formula & symmetry & case & method & remark & result & experiment \\
\hline
MoO$_{12}$Se$_{3}$Y$_{2}$ & P$\bar{1}$ & magnesium atom occupying an yttrium lattice site ($\mathrm{Mg_{Y}}$), Wyck. 2i, x/a = 0.27, y/b = 0.36, z/c = 0.49 & r2SCAN with HSE06 band edges & - & trap level E$_{t}$ − E$_{v}$ (-1/0) 1.10 eV; trap depth E$_{c}$ − E$_{t}$ (-1/0) 3.09 eV & - \\
CdMgZn$_{2}$ & I4/mmm & - & r²SCAN & without LO-TO splitting & top zone-centre optical mode 227 1/cm & - \\
amorphous 44.9Al$_{2}$O$_{3}$–55.1HfO$_{2}$ (mol%) & - & - & r2SCAN+rVV10 & a learned potential made the glass; this method failed its lab check; its conductivities tend to be low & harmonic (Allen-Feldman) thermal conductivity at 100 K 0.375 W/m·K; harmonic (Allen-Feldman) thermal conductivity at 150 K 0.575 W/m·K; harmonic (Allen-Feldman) thermal conductivity at 200 K 0.738 W/m·K; harmonic (Allen-Feldman) thermal conductivity at 250 K 0.861 W/m·K; harmonic (Allen-Feldman) thermal conductivity at 400 K 1.07 W/m·K; harmonic (Allen-Feldman) thermal conductivity at 500 K 1.14 W/m·K & - \\
Cr$_{2}$Tl & I4/mmm & - & r²SCAN & - & electronic DOS in a window of about ±0.2 eV centered on the Fermi energy 0.797 states/eV per atom; mean Fermi speed 3.450 10⁵ m/s & - \\
Cr$_{2}$Li$_{3}$Se$_{6}$Ti & C2/m & - & r²SCAN & - & energy above the convex hull 30 meV per atom; atomisation energy per atom 3.82 eV atom⁻¹; ρ 4.75 g/cc & - \\
CuZn2MnS4 & I-42m & - & r²SCAN & - & magnetic moment on the copper atom -0.23 μ_B; magnetic moment on the manganese atom 3.93 μ_B; magnetic moment on the sulfur atom -0.05 μ_B & - \\
Br$_{4}$CaH$_{4}$Sr$_{3}$ & P4mm & - & r2SCAN+rVV10 & - & energy above the convex hull 11 meV per atom; atomisation energy per atom 3.55 eV atom⁻¹; ρ 4.20 g/cc & - \\
Heusler Pd$_{2}$SnTi & Fm$\bar{3}$m & neutral palladium vacancy ($\mathrm{V_{Pd}}$), Pd-rich limit & r²SCAN & Another defect let the crystal relax to a form that is 5 meV per atom lower, so the crystal may be unstable, though in a metal so small a gain may come from the sampling of k-points & formation energy without structural relaxation 1.20 eV; change in total magnetic moment 0.0 μ_B & - \\
N$_{4}$Zr$_{3}$ & R$\bar{3}$m & - & HSE & - & computed smallest valence-to-conduction band gap at the same k-point 2.094 eV & N4Zr3 (cubic Th3P4 type, I-43d): band gap 1.6 eV (direct; spectroscopy combined with theory, soft X-ray spectroscopy) \\
Ag3WO3F3 & R3 & - & r²SCAN & - & ω$_{LO}$,max 894 1/cm & - \\
HfO$_{6}$SnSr$_{2}$ & Fm$\bar{3}$m & - & r²SCAN & - & energy above the convex hull 29 meV per atom; atomisation energy per atom 6.08 eV atom⁻¹; ρ 6.91 g/cc; formation energy with SOC -3.046 eV atom⁻¹ & - \\
Nb2SiTe4 & P2/m & - & r2SCAN+rVV10 & - & zz component of the Nb electric-field-gradient tensor in its principal axis system -8.28 ×10²¹ V/m²; asymmetry parameter η of the Nb EFG tensor 0.23; magnitude of e²qQ/h at the Nb site 64.1 MHz; highest NQR transition frequency for Nb 10.6 MHz; zz component of the Si electric-field-gradient tensor in its principal axis system -7.50 ×10²¹ V/m²; asymmetry parameter η of the Si EFG tensor 0.67 & - \\
SrNi3Au2 & P6/mmm & - & r²SCAN & - & net magnetic moment μ 0.2 μ_B/atom & - \\
C$_{6}$H$_{24}$I$_{2}$N$_{4}$O$_{2}$ & P2$_{1}$/c & - & r2SCAN+rVV10 & - & magnitude of e²qQ/h at the I site 155 MHz; highest NQR transition frequency for I 44.0 MHz & - \\
C$_{5}$H$_{4}$N$_{2}$O$_{3}$S$_{2}$ & P$\bar{1}$ & - & rVV10 & - & electron band mass 2.35 m_e & - \\
C10H7N5O2 & Cc & - & r2SCAN+rVV10 & - & shear modulus G 6.4 GPa; tensile modulus 16.5 GPa; Poisson's ratio 0.30; ρ 1.57 g/cc; bulk modulus of elasticity 12.6 GPa; universal anisotropy index A^U 2.2 & - \\
Ba$_{2}$F$_{2}$O$_{2}$Zn & I4/mmm & (110) facet, outermost layer a half-occupied layer of O, subsurface Ba$_{2}$ZnF$_{2}$, from the bulk band edges & HSE & - & surface IP 4.6 eV & - \\
Cd$_{4}$HgSe$_{6}$Zn & P3m1 & - & GGA-PBEsol & without LO-TO splitting & top zone-centre optical mode 219 1/cm & - \\
Au$_{2}$Ba$_{6}$IrPd & R3 & - & r²SCAN & - & DOS at E$_{F}$ with SOC 0.67 per eV per atom & - \\
K4ThPu3Se8 & R-3m & - & r2SCAN+rVV10 & - & potassium 3p occupation number per atom 6.0; barycentre of the filled part of the K 3p band referenced to the Fermi energy -15.13 eV; thorium 6d occupation number per atom 2.3; thorium 5f occupation number per atom 0.6; barycentre of the filled part of the Th 5f band referenced to the Fermi energy -3.09 eV; plutonium 6d occupation number per atom 1.9 & - \\
CdHgS$_{2}$Sn$_{2}$ & Pm & - & r²SCAN & - & computed energy band gap 0.0 eV & - \\
O$_{11}$Sc$_{2}$Si$_{4}$ & P$\bar{1}$ & -0.8% uniaxial deformation along [100] & GW (G₀W₀@HSE06) & - & computed energy band gap 7.7 eV & - \\
Cl$_{2}$F$_{6}$Rb$_{3}$W & P$\bar{3}$m1 & - & r2SCAN+U & - & energy above the convex hull 26 meV per atom; ρ 3.89 g/cc & - \\
Ag$_{14}$CuMg & Amm2 & - & r²SCAN & - & plasma frequency ω$_{p}$ 7.47 eV; √⟨v_F²⟩ 11.8 ×10⁵ m/s; λ × ρ$_{0}$ 11.1 ×10⁻¹⁶ Ω m²; ω$_{p}$,min 6.74 eV; highest plasma frequency ω$_{p}$ in any direction 7.90 eV; ρλ product along the best axis 10.0 ×10⁻¹⁶ Ω m² & - \\
(V$_{0.625}$Fe$_{0.375}$)$_{2}$O$_{3}$ & R$\bar{3}$c & statistically disordered mixed crystal & r2SCAN+U & - & ΔE$_{mix}$ 6.6 meV per atom; symmetric Margules parameter W 0.071 eV per shared site; ρ 5.02 g/cc; volume in excess of the Vegard's law prediction 0.1 % & - \\
Al$_{4}$As$_{2}$NP & P$\bar{4}$m2 & - & GGA-PBEsol & - & computed energy band gap 0.6 eV & - \\
CaSnGeO5 & P-1 & temperature: 300, mass of: Sn, mass: 72.6 & Boltzmann equation in r2SCAN, with Sn's mass set to 72.6 & - & relative coherence contribution to the lattice thermal conductivity at 300 K (BTE, r2SCAN, one element's mass changed) 17.96 %; Γ$_{4ph}$/Γ$_{total}$ of heat-carrying phonons at 300 K (r2SCAN, BTE, mass of one element changed) 16.1 %; phonon mean free path at 50% cumulative lattice thermal conductivity at 300 K (BTE, r2SCAN, one element's mass changed) 8.3 nm; κ$_{L}$ along a at 300 K (BTE, r2SCAN, one element's mass modified) 3.13 W/m·K; κ$_{L}$ along b at 300 K (r2SCAN, phonon BTE, modified mass for one element) 3.52 W/m·K; r²SCAN Boltzmann transport lattice thermal conductivity κ$_{lat}$ along c at 300 K with an artificial mass for one element 2.81 W/m·K & - \\
CdIn$_{4}$Sn & Cmmm & start: r²SCAN & G₀W₀@r2SCAN & - & G0W0 quasiparticle lifetime of electrons 2 eV above the Fermi level 10.6 fs; electron λ$_{inel}$ (2 eV, G₀W₀) 14.0 nm; hot-hole lifetime at 2 eV (G0W0) 10.2 fs; hole λ$_{inel}$ (2 eV, G₀W₀) 12.0 nm; electron λ$_{inel}$ (5 eV, G₀W₀) 2.9 nm & - \\
Rb2LiLaBr6 & P21/c & - & r²SCAN & - & r²SCAN bandgap excluding SOC 4.53 eV & - \\
Au$_{4}$CsGa$_{4}$ & I4/m & - & r²SCAN & - & net magnetic moment μ 0.0 μ_B/atom & - \\
Al$_{4}$FeNi$_{2}$ & I4/mmm & - & GGA-PBEsol & - & mean atomic volume 13 A^3/atom & - \\
CrSiZr & Pnma & - & r²SCAN & metallic, and in good metals electrons carry most of the heat & ratio of bulk to shear moduli (K/G) 1.41; longitudinal wave velocity 6.51 km/s; transverse speed of sound 3.93 km/s; average sound velocity 4.34 km/s; Debye characteristic temperature 508 K; κ$_{L}$,min 1.2 W/m·K & - \\